AsCsO6Te (Imma) by DFT-r2SCAN => unit-cell volume 481.0 Å³, number of formula units Z 4
SiTa (I-4m2) by DFT-PBE => unit-cell volume (4 atoms) 67.51 Å³, volume per atom 16.88 Å³
HfO6PbSr2 (I4/m) by MACE-MPA-0 (machine-learned potential) => unit-cell volume (Z = 2) 290.5 Å³, volume per atom 14.52 Å³
YAu2O4 (I41/a) by DFT-PBEsol => unit-cell volume 353.6 Å³, number of formula units Z 4
Ti4Ru3Al (P4/mmm) by DFT-PBEsol => unit-cell volume (8 atoms) 115.9 Å³, volume per atom 14.49 Å³
BaIn2Te4 (Cccm) by r2SCAN+rVV10 => unit-cell volume (Z = 4) 1068 Å³
BrCl3Lu2S4Sc2 (Fmm2) by r2SCAN+D3(BJ) => unit-cell volume 1190 Å³, number of formula units Z 4
PdPtTi (P4/nmm) by DFT-HSE06 => unit-cell volume 92.07 Å³, number of formula units Z 2, volume per atom 15.35 Å³
F8Ge2W (P-1) by r2SCAN+U+rVV10 => unit-cell volume (11 atoms) 162.9 Å³
CaMgRh2N2 (Fmmm) by AM05 => unit-cell volume (48 atoms) 685.7 Å³, volume per atom 14.29 Å³
LiNa3Nb4O12 (C2) by DFT-r2SCAN => unit-cell volume 539.3 Å³, number of atoms in the cell 40
BaPd2Sn (C2/m) by DFT-r2SCAN => unit-cell volume (8 atoms) 207.7 Å³, volume per atom 25.96 Å³
CaPb2Te3 (I4/mmm) by SevenNet-l3i5 (machine-learned potential) => unit-cell volume (Z = 2) 417.8 Å³, volume per atom 34.82 Å³
CaCd (R-3m) by PET-OMAD-S (machine-learned potential) => unit-cell volume (hexagonal axes, 6 atoms) 160.3 Å³
B5N3O3 (Pmmn) by DFT-r2SCAN => unit-cell volume (22 atoms) 210.1 Å³
BrCdHO (P6_3mc) by SevenNet-0+D3(BJ) (machine-learned potential) => unit-cell volume (8 atoms) 131.9 Å³
BrCa3I2P (Pm) by DFT-PBEsol (remark: doubtful: it relaxed to a cell whose proportions differ from the given one's by over 8%) => unit-cell volume (7 atoms) 262.8 Å³
LuPd2Sn (Fm-3m) by DFT-r2SCAN => unit-cell volume (16 atoms) 296.1 Å³
CSi (P3m1) by DFT-PBE => unit-cell volume (Z = 3) 65.46 Å³, volume per atom 10.91 Å³
SZn (P6_222) by rev-vdW-DF2 => unit-cell volume (6 atoms) 106.9 Å³
Ti2MnRh3 (Cmmm) by DFT-r2SCAN => unit-cell volume (Z = 2) 173.5 Å³
CuLi2P (P6_3/mmc) by DFT-HSE06 => unit-cell volume 108.3 Å³, number of formula units Z 2, volume per atom 13.54 Å³
KPSn (R3m) by HSE06+D3 => unit-cell volume (hexagonal axes) 250.8 Å³, number of formula units Z 3, volume per atom 27.87 Å³
Cd6S2SeTe3 (Cm) by DFT-PBEsol => unit-cell volume 718.8 Å³, number of atoms in the cell 24